cubic CoSn2 (space group Fm-3m, No. 225), ε_biax = -1% in the (001) plane by PBEsol+DMFT => Sommerfeld coefficient γ 4.761 mJ/(mol K²)
CdI2-type TiTe2, +1% [11-20] uniaxial strain, lateral dimensions fixed by PBEsol+DMFT => Sommerfeld coefficient γ 3.771 mJ/(mol K²)
TaRh2 (space group Cmcm) by PBEsol+DMFT => Sommerfeld coefficient γ 4.383 mJ/(mol K²)
monoclinic V4Se5S3 (space group Cm, No. 8) by PBEsol+DMFT => Sommerfeld coefficient γ 39.88 mJ/(mol K²)
trigonal NiAu2Ga2 (space group P3m1, No. 156) by PBEsol+DMFT => Sommerfeld coefficient γ 5.545 mJ/(mol K²)
monoclinic CoNi2 (space group C2/m, No. 12), ε_[010] = -3%, uniaxial by PBEsol+DMFT => Sommerfeld coefficient γ 57.63 mJ/(mol K²)
tetragonal FeCo8 (space group I4/mmm, No. 139), ε_[110] = -1%, uniaxial by PBEsol+DMFT => Sommerfeld coefficient γ 103.86 mJ/(mol K²)
cubic RhCoZnAl (space group F-43m, No. 216), (110)-oriented surface, 4.1-Å-thick slab by PBEsol+DMFT => Sommerfeld coefficient γ 74.88 mJ/(mol K²)
tetragonal ScNbBi (space group I4/mmm, No. 139), cell parameters taken from ScZrBi by PBEsol+DMFT => Sommerfeld coefficient γ 5.946 mJ/(mol K²)
orthorhombic MoSi2C3 (space group Cmc21, No. 36) by PBEsol+DMFT => Sommerfeld coefficient γ 7.782 mJ/(mol K²)
cubic VCrMnGe (space group F-43m, No. 216), ε_[110] = -3.6%, uniaxial by PBEsol+DMFT => Sommerfeld coefficient γ 17.596 mJ/(mol K²)
NiAsS (space group Pmn21) by PBEsol+DMFT => Sommerfeld coefficient γ 5.841 mJ/(mol K²)
VPt8 (space group I4/mmm) by PBEsol+DMFT => Sommerfeld coefficient γ 23.445 mJ/(mol K²)
cubic TaRuCoGa (space group P-43m, No. 215) by PBEsol+DMFT => Sommerfeld coefficient γ 11.576 mJ/(mol K²)
NbSn3Se6Te2 (space group P3m1) by PBEsol+DMFT => Sommerfeld coefficient γ 22.38 mJ/(mol K²)
Mn2AlB2 MAB phase (space group Cmmm, No. 65) by PBEsol+DMFT => Sommerfeld coefficient γ 17.170 mJ/(mol K²)
monoclinic VSnS2Se2 (space group Pm, No. 6), P = 6 GPa by PBEsol+DMFT => Sommerfeld coefficient γ 21.078 mJ/(mol K²)
cubic ReNiSn (space group F-43m, No. 216), cell parameters taken from MnNiSn by PBEsol+DMFT => Sommerfeld coefficient γ 17.292 mJ/(mol K²)
TiW2 (space group Fd-3m) by PBEsol+DMFT => Sommerfeld coefficient γ 3.240 mJ/(mol K²)
monoclinic Zr4RuSi4 (space group C2/m, No. 12) by PBEsol+DMFT => Sommerfeld coefficient γ 9.792 mJ/(mol K²)
rhombohedral RuIr2AgCu4 (space group R-3m, No. 166) by PBEsol+DMFT => Sommerfeld coefficient γ 30.904 mJ/(mol K²)
Zr6CuAs2, (10-10)-oriented film, roughly 13 angstroms thick, using the ordered phase's crystallographic axes, outermost zirconium atoms replaced by niobium by PBEsol+DMFT => Sommerfeld coefficient γ 37.143 mJ/(mol K²)
tetragonal YTiPt2 (space group P4/mmm, No. 123) by PBEsol+DMFT => Sommerfeld coefficient γ 6.096 mJ/(mol K²)
orthorhombic TiCo6Al6 (space group Immm, No. 71) by PBEsol+DMFT => Sommerfeld coefficient γ 60.23 mJ/(mol K²)
TiVCr4 (space group F-43m) by PBEsol+DMFT => Sommerfeld coefficient γ 11.382 mJ/(mol K²)
MoZrSeTe3 (space group P3m1) by PBEsol+DMFT => Sommerfeld coefficient γ 2.526 mJ/(mol K²)
hexagonal YRh3Sn2 (space group P6mm, No. 183) by PBEsol+DMFT => Sommerfeld coefficient γ 3.840 mJ/(mol K²)
tetragonal Rh3P2 (space group P-4m2, No. 115) by PBEsol+DMFT => Sommerfeld coefficient γ 5.680 mJ/(mol K²)
triclinic CuNb2S5O (space group P1, No. 1), ε_[010] = +1.5%, uniaxial by PBEsol+DMFT => Sommerfeld coefficient γ 6.300 mJ/(mol K²)
B20 MnSi (space group P213, No. 198) by PBEsol+DMFT => Sommerfeld coefficient γ 12.840 mJ/(mol K²) [observed: Sommerfeld coefficient 36 mJ/(mol K²)]
hexagonal TaTiVN3 (space group P-6, No. 174) by PBEsol+DMFT => Sommerfeld coefficient γ 4.794 mJ/(mol K²)
hexagonal Ti2TaC (space group P63/mmc, No. 194), P = 15 GPa by PBEsol+DMFT => Sommerfeld coefficient γ 9.108 mJ/(mol K²)